| Crystal | Symmetry | Functional | Unit cell volume (Z = 1) [Å³] |
|---|---|---|---|
| Co-Au-In compound CoAu3In4 | P-3m1 | GGA-PBEsol | 164.4 |